DFT results

formula; symmetry; method; result
orthorhombic Hg2KI; Cmcm; r2SCAN+rVV10; "unit cell volume 558.7 Å³; number of formula units Z 4"
rhombohedral La2O3; R-3; GGA-PBEsol; "unit cell volume (hexagonal axes) 553.2 Å³; number of formula units Z 6"
YNiAl5; P4/mmm; r²SCAN; "unit cell volume (Z = 1) 120.1 Å³; volume per atom 17.16 Å³"
monoclinic GaInB3Sb5; Cm; r²SCAN; unit cell volume (Z = 2) 458.6 Å³
BaAg2SnTe4; I222; SevenNet-0 (machine-learned potential); unit cell volume (Z = 2) 552.7 Å³
orthorhombic Cu5AuAg2; Imma; EAM (force field); "unit cell volume 453.1 Å³; number of atoms in the cell 32; volume per atom 14.16 Å³"
monoclinic Ni2YLaO5; Pm; r2SCAN+rVV10; "unit cell volume (Z = 2) 218.7 Å³; volume per atom 12.15 Å³"
cubic GaAuYHg; F-43m; PET-OMat-S (machine-learned potential); "unit cell volume 339.4 Å³; number of formula units Z 4"
hexagonal Co3Ti3GeSi2; P-6; r²SCAN; unit cell volume (Z = 1) 116.6 Å³
triclinic Li2Rb2GeO4; P-1; r²SCAN; "unit cell volume (Z = 2) 269.3 Å³; volume per atom 14.96 Å³"
orthorhombic SnSr2Te3; Immm; r2SCAN+rVV10; unit cell volume (Z = 2) 426.7 Å³
MgZnO2; P-4m2; GGA-PBEsol; "unit cell volume 94.75 Å³; number of formula units Z 2; volume per atom 11.84 Å³"
cubic Tl6NI3; Fm-3m; PET-MAD-S 1.6 (machine-learned potential); "unit cell volume 1664 Å³; number of atoms in the cell 40"
orthorhombic SiS2; Pna21; r2SCAN+D3(BJ); "unit cell volume 255.9 Å³; number of formula units Z 4; volume per atom 21.33 Å³"
monoclinic NbTiO4; C2/m; SevenNet-0 (machine-learned potential); unit cell volume (Z = 4) 318.1 Å³
orthorhombic AlInScAg; Pmmm; r²SCAN; "unit cell volume 77.38 Å³; number of formula units Z 1"
orthorhombic Ag2K2GeSe4; Fddd; SevenNet-l3i5+D3(BJ) (machine-learned potential); "unit cell volume 1958 Å³; number of atoms in the cell 72"
V2S5; I4/mmm; GGA-PBE; "unit cell volume 409.7 Å³; number of formula units Z 2; volume per atom 29.26 Å³"
monoclinic TaBiS4; P2/m; r2SCAN+D3(BJ)+SOC; "unit cell volume (6 atoms) 140.5 Å³; volume per atom 23.41 Å³"
orthorhombic MoWSe4; Pmma; PBE+D3(BJ); "unit cell volume 237.6 Å³; number of formula units Z 2; volume per atom 19.80 Å³"
orthorhombic ZnPd2Sc2; Immm; GGA-PBEsol; "unit cell volume 175.8 Å³; number of formula units Z 2"
InTe; R3m; rVV10; "unit cell volume (hexagonal axes, Z = 6) 444.7 Å³; volume per atom 37.06 Å³"
Nb5Cr4Al; P4/mmm; r²SCAN; "unit cell volume 152.6 Å³; number of atoms in the cell 10"
Y4AlN5; R-3m; PET-MAD-S 1.6 (machine-learned potential); "unit cell volume (hexagonal axes) 402.1 Å³; number of atoms in the cell 30"